Computed values

compound & space group & case & theory & remark & result \\
\hline
trigonal Mg₃Bi₂ & - & electrons & HSE06+SOC & - & Seebeck coefficient (1e+18 cm⁻³ doping, 600 K) -60 μV/K; Seebeck coefficient (1e+19 cm⁻³ doping, 600 K) -60 μV/K; Seebeck coefficient (1e+20 cm⁻³ doping, 600 K) -65 μV/K; Seebeck coefficient (1e+21 cm⁻³ doping, 600 K) -55 μV/K \\
rhombohedral Cu₃NbSe₃S & R3m & holes & r2SCAN+SOC & - & Seebeck coefficient (1e+18 cm⁻³ doping, 600 K) 667 μV/K; Seebeck coefficient (1e+19 cm⁻³ doping, 600 K) 470 μV/K; Seebeck coefficient (1e+20 cm⁻³ doping, 600 K) 281 μV/K; Seebeck coefficient (1e+21 cm⁻³ doping, 600 K) 122 μV/K \\
tetragonal Ba₅OSe₄ & I4 & electrons & r2SCAN+SOC & - & Seebeck coefficient (1e+18 cm⁻³ doping, 600 K) -608 μV/K; Seebeck coefficient (1e+19 cm⁻³ doping, 600 K) -411 μV/K; Seebeck coefficient (1e+20 cm⁻³ doping, 600 K) -222 μV/K; Seebeck coefficient (1e+21 cm⁻³ doping, 600 K) -69 μV/K \\
tetragonal Zr₂Ni₂GaSb & I-42d & holes & HSE06+SOC & - & Seebeck coefficient (1e+18 cm⁻³ doping, 600 K) 589 μV/K; Seebeck coefficient (1e+19 cm⁻³ doping, 600 K) 536 μV/K; Seebeck coefficient (1e+20 cm⁻³ doping, 600 K) 340 μV/K; Seebeck coefficient (1e+21 cm⁻³ doping, 600 K) 155 μV/K \\
trigonal Ag₂Sc₂ZrS₆ & P-31m & holes & r2SCAN+SOC & The undoped crystal's own electrons and holes change the coefficient by 10 μV/K or more up to 10¹⁸ per cm³ at 900 K, and the second set's often at heavier doping and lower temperature too. Those values hang on the gap, and on giving electrons and holes the same relaxation time. r2SCAN usually makes a gap too narrow. HSE06 gives these bands a gap of 1.69 eV & Seebeck coefficient (1e+18 cm⁻³ doping, 600 K) 694 μV/K; Seebeck coefficient (1e+19 cm⁻³ doping, 600 K) 496 μV/K; Seebeck coefficient (1e+20 cm⁻³ doping, 600 K) 298 μV/K; Seebeck coefficient (1e+21 cm⁻³ doping, 600 K) 108 μV/K \\
monoclinic Ba₂GeO₂S₂ & P2₁/m & holes & r2SCAN+SOC & - & Seebeck coefficient (1e+18 cm⁻³ doping, 600 K) 688 μV/K; Seebeck coefficient (1e+19 cm⁻³ doping, 600 K) 490 μV/K; Seebeck coefficient (1e+20 cm⁻³ doping, 600 K) 291 μV/K; Seebeck coefficient (1e+21 cm⁻³ doping, 600 K) 95 μV/K \\
rhombohedral CaLaBiTe & R3m & holes & r2SCAN+SOC & The undoped crystal's own electrons and holes change the coefficient by 10 μV/K or more up to 10¹⁹ per cm³ at 300 K, up to 10¹⁹ at 600 K and up to 10²⁰ at 900 K, and the second set's often at heavier doping and lower temperature too. Those values, of which some even have their sign reversed, hang on the gap, and on giving electrons and holes the same relaxation time. r2SCAN usually makes a gap too narrow. HSE06 gives these bands a gap of 0.14 eV & Seebeck coefficient (1e+18 cm⁻³ doping, 600 K) -95 μV/K; Seebeck coefficient (1e+19 cm⁻³ doping, 600 K) 6 μV/K; Seebeck coefficient (1e+20 cm⁻³ doping, 600 K) 142 μV/K; Seebeck coefficient (1e+21 cm⁻³ doping, 600 K) 54 μV/K \\
SrSnSe2 & Cm & electrons & HSE06+SOC & - & Seebeck coefficient (1e+18 cm⁻³ doping, 600 K) -453 μV/K; Seebeck coefficient (1e+19 cm⁻³ doping, 600 K) -262 μV/K; Seebeck coefficient (1e+20 cm⁻³ doping, 600 K) -108 μV/K \\
monoclinic CaAu₂F₁₂ & C2 & holes & r2SCAN+SOC & The holes are so heavy that they may hop rather than move in bands, which the calculation assumes & Seebeck coefficient (1e+18 cm⁻³ doping, 600 K) 861 μV/K; Seebeck coefficient (1e+19 cm⁻³ doping, 600 K) 663 μV/K; Seebeck coefficient (1e+20 cm⁻³ doping, 600 K) 464 μV/K; Seebeck coefficient (1e+21 cm⁻³ doping, 600 K) 263 μV/K \\
Sc2O2S & P63/mmc & electrons & HSE06+SOC & - & Seebeck coefficient (1e+18 cm⁻³ doping, 600 K) -608 μV/K; Seebeck coefficient (1e+19 cm⁻³ doping, 600 K) -411 μV/K; Seebeck coefficient (1e+20 cm⁻³ doping, 600 K) -219 μV/K; Seebeck coefficient (1e+21 cm⁻³ doping, 600 K) -71 μV/K \\
orthorhombic Sr₂CdAs₂ & Cmc2₁ & holes & HSE06+SOC & - & Seebeck coefficient (1e+18 cm⁻³ doping, 600 K) 540 μV/K; Seebeck coefficient (1e+19 cm⁻³ doping, 600 K) 346 μV/K; Seebeck coefficient (1e+20 cm⁻³ doping, 600 K) 178 μV/K; Seebeck coefficient (1e+21 cm⁻³ doping, 600 K) 70 μV/K \\
tetragonal ZnGa₂SiAs₄ & I-42m & holes & r2SCAN+SOC & - & Seebeck coefficient (1e+18 cm⁻³ doping, 600 K) 564 μV/K; Seebeck coefficient (1e+19 cm⁻³ doping, 600 K) 369 μV/K; Seebeck coefficient (1e+20 cm⁻³ doping, 600 K) 194 μV/K; Seebeck coefficient (1e+21 cm⁻³ doping, 600 K) 79 μV/K \\
rhombohedral Na₃VO₃S & R3c & electrons & r2SCAN+SOC & The electrons are so heavy that they may hop rather than move in bands, which the calculation assumes & Seebeck coefficient (1e+18 cm⁻³ doping, 600 K) -834 μV/K; Seebeck coefficient (1e+19 cm⁻³ doping, 600 K) -635 μV/K; Seebeck coefficient (1e+20 cm⁻³ doping, 600 K) -437 μV/K; Seebeck coefficient (1e+21 cm⁻³ doping, 600 K) -239 μV/K \\
orthorhombic GeB₃ & Imma & holes & r2SCAN+SOC & - & Seebeck coefficient (1e+18 cm⁻³ doping, 600 K) 739 μV/K; Seebeck coefficient (1e+19 cm⁻³ doping, 600 K) 541 μV/K; Seebeck coefficient (1e+20 cm⁻³ doping, 600 K) 345 μV/K; Seebeck coefficient (1e+21 cm⁻³ doping, 600 K) 161 μV/K \\
Na2PdC2 & P-3m1 & electrons & r2SCAN+SOC & The undoped crystal's own electrons and holes change the coefficient by 10 μV/K or more up to 10¹⁸ per cm³ at 900 K, and the second set's often at heavier doping and lower temperature too. Those values hang on the gap, and on giving electrons and holes the same relaxation time. r2SCAN usually makes a gap too narrow. HSE06 gives these bands a gap of 1.49 eV & Seebeck coefficient (1e+18 cm⁻³ doping, 600 K) -522 μV/K; Seebeck coefficient (1e+19 cm⁻³ doping, 600 K) -326 μV/K; Seebeck coefficient (1e+20 cm⁻³ doping, 600 K) -147 μV/K; Seebeck coefficient (1e+21 cm⁻³ doping, 600 K) -43 μV/K \\
BaIn2As2 & P2/m & electrons & r2SCAN+SOC & The undoped crystal's own electrons and holes change the coefficient by 10 μV/K or more up to 10¹⁸ per cm³ at 900 K, and the second set's often at heavier doping and lower temperature too. Those values hang on the gap, and on giving electrons and holes the same relaxation time. r2SCAN usually makes a gap too narrow. HSE06 gives these bands a gap of 0.67 eV & Seebeck coefficient (1e+18 cm⁻³ doping, 600 K) -340 μV/K; Seebeck coefficient (1e+19 cm⁻³ doping, 600 K) -170 μV/K; Seebeck coefficient (1e+20 cm⁻³ doping, 600 K) -85 μV/K \\